{"compound": "fergusonite YNbO4", "space_group": "C2/c", "method": "an optimally tuned hybrid (PBE-based)", "tuned fraction of short-range exact exchange [%]": 23.8, "spread Ω of the Wannier function used in the optimal tuning [Å²]": 1.10}
{"compound": "Be₂Ge₂Sb₃P", "space_group": "C2", "method": "an optimally tuned hybrid (PBE-based)", "tuned fraction of short-range exact exchange [%]": 23.1, "spread Ω of the Wannier function used in the optimal tuning [Å²]": 4.25}
{"compound": "Ag₃AsSe₄", "space_group": "Pmn2₁", "method": "an optimally tuned hybrid (PBE-based)", "tuned fraction of short-range exact exchange [%]": 27.3, "spread Ω of the Wannier function used in the optimal tuning [Å²]": 2.44}